monoclinic AuGeSb [C2]
functional: r²SCAN+rVV10
average net Bader charge per Au atom: -0.53 e
average net Bader charge per Ge atom: 0.28 e
average net Bader charge per Sb atom: 0.25 e

hexagonal HfCo6P4 [P-6m2]
functional: r2SCAN
average net Bader charge per Hf atom: 1.83 e
average net Bader charge per Co atom: 0.13 e
average net Bader charge per P atom: -0.65 e

tetragonal NaBiPd2F8 [I422]
functional: r2SCAN
average net Bader charge per Na atom: 0.92 e
average net Bader charge per Bi atom: 2.30 e
average net Bader charge per Pd atom: 1.17 e
average net Bader charge per F atom: -0.70 e

Sc2SiS [Cmcm]
functional: r2SCAN
average net Bader charge per Sc atom: 1.54 e
average net Bader charge per Si atom: -1.52 e
average net Bader charge per S atom: -1.56 e

Sr2Ni4Ga3Sn [P-4m2]
functional: r2SCAN
average net Bader charge per Sr atom: 1.36 e
average net Bader charge per Ni atom: -0.58 e
average net Bader charge per Ga atom: -0.12 e
average net Bader charge per Sn atom: -0.06 e

alpha-manganese monoarsenide
functional: r2SCAN
average net Bader charge per Mn atom: 0.89 e
average net Bader charge per As atom: -0.89 e

orthorhombic Bi4O4Se3 [Amm2]
functional: r2SCAN
average net Bader charge per Bi atom: 1.76 e
average net Bader charge per O atom: -1.24 e
average net Bader charge per Se atom: -0.69 e

monoclinic ZrNb3Ir6 [P21/m]
functional: r2SCAN
average net Bader charge per Zr atom: 1.76 e
average net Bader charge per Nb atom: 1.33 e
average net Bader charge per Ir atom: -0.96 e

tetragonal RbReF8 [P4/nmm]
functional: r2SCAN
average net Bader charge per Rb atom: 0.95 e
average net Bader charge per Re atom: 3.54 e
average net Bader charge per F atom: -0.56 e

6H hexagonal perovskite Ba3Cr2MoO9
functional: r²SCAN+U
average net Bader charge per Ba atom: 1.60 e
average net Bader charge per Cr atom: 1.83 e
average net Bader charge per Mo atom: 2.84 e
average net Bader charge per O atom: -1.26 e

orthorhombic FrGdZnSe3 [Cmcm]
functional: r²SCAN+rVV10
average net Bader charge per Fr atom: 0.82 e
average net Bader charge per Gd atom: 1.86 e
average net Bader charge per Zn atom: 0.73 e
average net Bader charge per Se atom: -1.14 e

triclinic C11H5AuCl2F5N [P-1]
functional: r²SCAN+rVV10
average net Bader charge per N atom: -1.29 e
average net Bader charge per H atom: 0.11 e
average net Bader charge per Au atom: 0.82 e
average net Bader charge per C atom: 0.37 e
average net Bader charge per Cl atom: -0.40 e
average net Bader charge per F atom: -0.67 e